Simulation summary

Measurements on unstrained AlTi2N (MAX phase, P63/mmc) find a Sommerfeld coefficient of 5.92 mJ/(mol K²) (low-temperature heat capacity). PBEsol+DMFT gives MAX-phase AlTi₂N (+0.5% biaxial strain in the (0001) plane) a linear specific heat coefficient γ of 5.312 mJ/(mol K²).
In experiments on FeSi (cubic, P213), the Sommerfeld coefficient is 5.1 mJ/(mol K²) (linear term below 0.1 K, from defect-induced carriers). PBEsol+DMFT predicts that iron monosilicide (FeSi) (space group #14) (+1.6% uniaxial strain along [100]) has a linear specific heat coefficient γ of 9.090 mJ/(mol K²).
PBEsol+DMFT gives CrLaB₄ (space group #65) a linear specific heat coefficient γ of 1.164 mJ/(mol K²).
Measurements on unstrained Ru (P63/mmc) find a Sommerfeld coefficient of 3 mJ/(mol K²). PBEsol+DMFT predicts that hexagonal close-packed ruthenium (Ru) (-0.75% uniaxial strain along [11-20]) has a linear specific heat coefficient γ of 2.166 mJ/(mol K²).
PBEsol+DMFT predicts that TiTaW4 (space group Cmmm) has a linear specific heat coefficient γ of 9.546 mJ/(mol K²).
PBEsol+DMFT gives Co₄La₂SiGeN₂ (space group #38) a linear specific heat coefficient γ of 48.63 mJ/(mol K²).
PBEsol+DMFT predicts that alpha-Pd₃Nb (-1.2% biaxial strain in the (001) plane) has a linear specific heat coefficient γ of 5.400 mJ/(mol K²).
PBEsol+DMFT predicts that Ir2CoRuSi2 (space group P3m1) has a linear specific heat coefficient γ of 12.924 mJ/(mol K²).
PBEsol+DMFT predicts that NiLaMgSi₂ (space group #119) has a linear specific heat coefficient γ of 3.700 mJ/(mol K²).
PBEsol+DMFT gives Cu₄Ti₃ (space group #139) (-1.6% uniaxial strain along [001]) a linear specific heat coefficient γ of 15.505 mJ/(mol K²).
PBEsol+DMFT gives Co₅Mo (space group #65) a linear specific heat coefficient γ of 39.078 mJ/(mol K²).
PBEsol+DMFT predicts that RhCo3 (space group P63/mmc) has a linear specific heat coefficient γ of 46.48 mJ/(mol K²).
PBEsol+DMFT predicts that Co₃Al (space group #221) has a linear specific heat coefficient γ of 42.04 mJ/(mol K²).
PBEsol+DMFT predicts that Ni₇Pt (space group #187) has a linear specific heat coefficient γ of 138.08 mJ/(mol K²).
PBEsol+DMFT gives RuCoNiAl (space group I-4m2) a linear specific heat coefficient γ of 29.072 mJ/(mol K²).
PBEsol+DMFT predicts that Ni₄Sr₂Si₃ (space group #119) has a linear specific heat coefficient γ of 27.441 mJ/(mol K²).